Simulation summary

- Cu2NiAl3 (P4/mmm): DFT-PBEsol ρ_0 × λ (∥ c) 12.14 10⁻¹⁶ Ω m²
- AgBaGaGe2 (I-4m2, no. 119): DFT-PBEsol ρ_0 × λ (∥ c) 33.60 10⁻¹⁶ Ω m²
- Mg2Si2Y (I4/mmm, no. 139): DFT (r2SCAN) ρ_0 × λ (∥ c) 10.10 10⁻¹⁶ Ω m²
- MoNb4 (I4/m, no. 87): DFT (r2SCAN) ρ_0 × λ (∥ c) 4.365 10⁻¹⁶ Ω m²
- Ag2Al2La (I4/mmm, no. 139): DFT (r2SCAN) ρ_0 × λ (∥ c) 9.760 10⁻¹⁶ Ω m²
- CN2Ta3 (P-62m, no. 189): DFT-PBEsol ρ_0 × λ (∥ c) 22.14 10⁻¹⁶ Ω m²
- AlRu (P4/mmm, no. 123): DFT-PBEsol ρ_0 × λ (∥ c) 5.480 10⁻¹⁶ Ω m²
- AsBa2SnZn2 (P-6m2, no. 187): DFT (r2SCAN) ρ_0 × λ (∥ c) 102.3 10⁻¹⁶ Ω m²
- AlLa2 (P4/mmm, no. 123): DFT-PBEsol ρ_0 × λ (∥ c) 25.13 10⁻¹⁶ Ω m²